First-principles data

With HSE06 hybrid DFT, we obtain for AuIrMo [P2<sub>1</sub>/m] a theoretical bandgap of 0.00 eV. Calculations on BaYCuSe3 [P21/m] with HSE06 hybrid DFT yield a theoretical bandgap of 1.48 eV. Calculations on ZnNiP2S6 [Cc] with HSE06 hybrid DFT yield a theoretical bandgap of 2.76 eV. Calculations on Zr2As2Te [Immm] with HSE06 hybrid DFT yield a theoretical bandgap of 0.00 eV. Calculations on Zn<sub>3</sub>Mg<sub>2</sub>S<sub>4</sub>Se [I-4m2] with HSE06 hybrid DFT yield a theoretical bandgap of 3.59 eV. With r2SCAN+rVV10, we obtain for La<sub>2</sub>I<sub>5</sub> [P2<sub>1</sub>/m] a theoretical bandgap of 0.49 eV. Calculations on VTa<sub>2</sub>Sr<sub>3</sub>O<sub>9</sub> [P-3m1] with HSE06 hybrid DFT yield a theoretical bandgap of 1.53 eV. Calculations on Al<sub>3</sub>GaP<sub>4</sub> [P6<sub>3</sub>mc] with HSE06 hybrid DFT yield a theoretical bandgap of 2.21 eV. Calculations on Ag2HgF8 [P4/mcc] with HSE06 hybrid DFT yield a theoretical bandgap of 3.00 eV. With PBEsol+DMFT, we obtain for NiSi2 [Fm-3m] (+1.2% biaxial strain in the (111) plane) a theoretical bandgap of 0.00 eV. Calculations on VTaBaO<sub>6</sub> [P3] with HSE06 hybrid DFT yield a theoretical bandgap of 4.09 eV. Calculations on SmLu3Al2O9 [P21/c] with HSE06 hybrid DFT (remark: 4f levels left out) yield a theoretical bandgap of 5.78 eV.